First-principles data

r²SCAN predicts that CaLuBe2B2 [P-6m2] has a least plasma energy over polarisations of 1.68 eV, a share of sunlight that a flat surface absorbs of 36 %, a plasmonic quality −ε1/ε2 at 633 nm of 0.68 and a reflectance at 633 nm of 65 %.
GGA-PBE gives Y2MgGa2 [P4/mbm] (wavelength: 633, thickness: 10) a least plasma energy over polarisations of 2.89 eV, a reflectance at 633 nm of 50 %, a plasmonic quality −ε1/ε2 at 633 nm of 0.09, a lightness L* of 76, a redness a* of -1 and a yellowness b* of 5.
GGA-PBEsol predicts that tetragonal BaCaTl [I4mm] (wavelength: 532, thickness: 10) has a least plasma energy over polarisations of 2.72 eV, a reflectance at 532 nm of 53 %, a plasmonic quality −ε1/ε2 at 532 nm of 0.43, a lightness L* of 80, a redness a* of 5 and a yellowness b* of 2.
GGA-PBEsol gives tetragonal Ti<sub>2</sub>O<sub>3</sub>F [P4/mmm] (wavelength: 633, thickness: 10) a least plasma energy over polarisations of 2.09 eV, a width of the clear window above the lowest plasmon of 0.66 eV, a reflectance at 633 nm of 44 %, a plasmonic quality −ε1/ε2 at 633 nm of 0.00, a lightness L* of 42 and a redness a* of 38.
r2SCAN+rVV10 predicts that tetragonal Na<sub>2</sub>SnBi [P4/mmm] has a least plasma energy over polarisations of 2.23 eV, a share of sunlight that a flat surface absorbs of 22 %, a plasmonic quality −ε1/ε2 at 633 nm of 8.92, a reflectance at 633 nm of 67 % and a contrast of the reflectance between polarisations at 633 nm of 89 points.
r²SCAN predicts that tetragonal YTeSe [P4/nmm] has a least plasma energy over polarisations of 0.84 eV, a share of sunlight that a flat surface absorbs of 49 %, a reflectance at 633 nm of 41 %, a plasmonic quality −ε1/ε2 at 633 nm of 0.00 and a contrast of the reflectance between polarisations at 633 nm of 14 points.
r²SCAN predicts that TlBa2TeO6 [C2/m] has a least plasma energy over polarisations of 2.76 eV, a share of sunlight that a flat surface absorbs of 73 % and a transmittance of daylight through a film 200 nm thick of 7 %.
r2SCAN+rVV10 gives tetragonal Na<sub>3</sub>Sn<sub>2</sub>Bi [P4/mmm] a least plasma energy over polarisations of 3.09 eV, a share of sunlight that a flat surface absorbs of 23 %, a plasmonic quality −ε1/ε2 at 633 nm of 6.10, a reflectance at 633 nm of 67 % and a contrast of the reflectance between polarisations at 633 nm of 85 points.
GGA-PBEsol predicts that monoclinic Y<sub>6</sub>Se<sub>5</sub> [C2/m] (wavelength: 633, thickness: 10) has a least plasma energy over polarisations of 2.51 eV, a reflectance at 633 nm of 62 %, a plasmonic quality −ε1/ε2 at 633 nm of 0.83, a lightness L* of 78, a redness a* of 0.00 and a yellowness b* of 17.
r²SCAN gives trigonal LiSb<sub>2</sub>Te [P-3m1] a least plasma energy over polarisations of 7.06 eV, a share of sunlight that a flat surface absorbs of 10 %, a plasmonic quality −ε1/ε2 at 350 nm of 3.44, a reflectance at 350 nm of 83 %, a transmittance of daylight through a film 10 nm thick of 27 % and a contrast of the reflectance between polarisations at 350 nm of 4 points.
r²SCAN predicts that MgPdP [F-43m] has a least plasma energy over polarisations of 6.02 eV, a share of sunlight that a flat surface absorbs of 36 %, a plasmonic quality −ε1/ε2 at 532 nm of 0.00, a reflectance at 532 nm of 7 %, a transmittance of daylight through a film 10 nm thick of 86 % and a contrast of the reflectance between polarisations at 532 nm of 0 points.
r²SCAN predicts that orthorhombic CaMoO<sub>3</sub> [Pnma] has a least plasma energy over polarisations of 0.59 eV, a share of sunlight that a flat surface absorbs of 60 %, a plasmonic quality −ε1/ε2 at 633 nm of 0.00, a reflectance at 633 nm of 42 %, a transmittance of daylight through a film 10 nm thick of 68 % and a contrast of the reflectance between polarisations at 633 nm of 4 points.
r²SCAN gives cubic KBaSb<sub>2</sub>O<sub>6</sub> [Fm-3m] a least plasma energy over polarisations of 4.10 eV, a share of sunlight that a flat surface absorbs of 43 %, a plasmonic quality −ε1/ε2 at 633 nm of 1.34, a reflectance at 633 nm of 56 %, a transmittance of daylight through a film 10 nm thick of 98 % and a contrast of the reflectance between polarisations at 633 nm of 0 points.
r²SCAN gives monoclinic Sc<sub>3</sub>Ti<sub>2</sub>N<sub>5</sub> [C2/m] a least plasma energy over polarisations of 4.64 eV, a share of sunlight that a flat surface absorbs of 50 %, a plasmonic quality −ε1/ε2 at 633 nm of 0.00, a reflectance at 633 nm of 10 %, a transmittance of daylight through a film 10 nm thick of 72 % and a contrast of the reflectance between polarisations at 633 nm of 10 points.
r2SCAN+rVV10 gives orthorhombic LiRaPo<sub>3</sub> [Cmcm] a least plasma energy over polarisations of 0.04 eV, a share of sunlight that a flat surface absorbs of 41 %, a plasmonic quality −ε1/ε2 at 555 nm of 1.66, a reflectance at 555 nm of 68 %, a transmittance of daylight through a film 10 nm thick of 87 % and a contrast of the reflectance between polarisations at 555 nm of 65 points.
r2SCAN+rVV10 gives YGaO [P4/nmm] a least plasma energy over polarisations of 0.81 eV, a share of sunlight that a flat surface absorbs of 31 %, a plasmonic quality −ε1/ε2 at 1064 nm of 5.95, a reflectance at 1064 nm of 71 %, a transmittance of daylight through a film 10 nm thick of 74 % and a contrast of the reflectance between polarisations at 1064 nm of 74 points.
r²SCAN predicts that trigonal Sc<sub>2</sub>Hf<sub>3</sub>Ti<sub>7</sub>N<sub>12</sub> [P-3m1] has a least plasma energy over polarisations of 4.77 eV, a share of sunlight that a flat surface absorbs of 24 %, a plasmonic quality −ε1/ε2 at 633 nm of 4.30, a reflectance at 633 nm of 87 %, a contrast of the reflectance between polarisations at 633 nm of 2 points and a ratio of the second-greatest to the greatest of the three principal plasma energies of 1.
GGA-PBEsol predicts that trigonal Li<sub>2</sub>Pt<sub>3</sub>Al<sub>6</sub> [P-3m1] (wavelength: 633, thickness: 10) has a least plasma energy over polarisations of 5.58 eV, a width of the clear window above the lowest plasmon of 0.00 eV, a reflectance at 633 nm of 84 %, a plasmonic quality −ε1/ε2 at 633 nm of 3.41, a lightness L* of 77 and a redness a* of 29.
r²SCAN predicts that 1T-lithium titanium disulfide [P-3m1] has a least plasma energy over polarisations of 1.14 eV, a share of sunlight that a flat surface absorbs of 68 %, a plasmonic quality −ε1/ε2 at 633 nm of 0.00, a reflectance at 633 nm of 18 %, a transmittance of daylight through a film 10 nm thick of 72 % and a contrast of the reflectance between polarisations at 633 nm of 9 points.
r²SCAN gives Y2CdH2 [I4/mmm] (wavelength: 633, thickness: 10) a least plasma energy over polarisations of 2.75 eV, a width of the clear window above the lowest plasmon of 0.00 eV, a reflectance at 633 nm of 40 %, a plasmonic quality −ε1/ε2 at 633 nm of 0.00, a lightness L* of 70 and a redness a* of 1.
GGA-PBEsol predicts that cubic CuZnGe [F-43m] (wavelength: 633, thickness: 10) has a least plasma energy over polarisations of 8.16 eV, a ratio of the second-greatest to the greatest of the three principal plasma energies of 1, a reflectance at 633 nm of 47 %, a plasmonic quality −ε1/ε2 at 633 nm of 0.00, a lightness L* of 79 and a redness a* of -4.
r2SCAN+rVV10 predicts that orthorhombic CaC<sub>2</sub> (calcium carbide) [Immm] has a least plasma energy over polarisations of 2.26 eV, a share of sunlight that a flat surface absorbs of 63 %, a plasmonic quality −ε1/ε2 at 633 nm of 0.00, a reflectance at 633 nm of 27 % and a contrast of the reflectance between polarisations at 633 nm of 8 points.
r2SCAN+rVV10 predicts that cubic Ba<sub>4</sub>PdHg<sub>3</sub> [Im-3m] has a least plasma energy over polarisations of 4.42 eV, a share of sunlight that a flat surface absorbs of 40 % and a plasmonic quality −ε1/ε2 at 800 nm of 0.67.
r²SCAN gives tetragonal Li<sub>21</sub>Nb<sub>3</sub>Rh<sub>2</sub>Te<sub>4</sub> [P4/nmm] (wavelength: 633, thickness: 10) a least plasma energy over polarisations of 0.00 eV, a ratio of the second-greatest to the greatest of the three principal plasma energies of 1, a reflectance at 633 nm of 50 %, a plasmonic quality −ε1/ε2 at 633 nm of 0.73, a lightness L* of 64 and a redness a* of 15.